Calculated properties

monoclinic aluminum phosphate (AlPO$_{4}$) [No. 4], p-type conduction / r2SCAN with spin–orbit coupling / highest power factor normalised by the relaxation time at 300 K 13 ×10¹⁰ W/(m K² s) / highest power factor normalised by the relaxation time at 600 K 24 ×10¹⁰ W/(m K² s) / highest power factor normalised by the relaxation time at 900 K 28 ×10¹⁰ W/(m K² s)
monoclinic ordered Si$_{0.5}$Ge$_{0.375}$Sn$_{0.125}$ [No. 8], -3% biaxial strain in the (001) plane, other dimensions held / HSEsol / strain energy per atom 23.00 meV atom⁻¹ / avg. in-plane stress (+ = tension) -5.655 GPa
orthorhombic W$_{2}$CoIr$_{5}$ intermetallic [No. 38] / DFT (r2SCAN) / V$_{zz}$(Co) -2.24 ×10²¹ V/m² / (V$_{xx}$ − V$_{yy}$)/V$_{zz}$ at the Co site 0.39 / abs(C$_{Q}$) for Co 22.7 MHz / Co NQR frequency ν$_{NQR}$ (highest line) 4.79 MHz
tetragonal Co$_{2}$TiIn intermetallic [No. 123] / DFT (r2SCAN) / product of resistivity and electron mean free path along the least favourable axis 36.0 ×10⁻¹⁶ Ω m²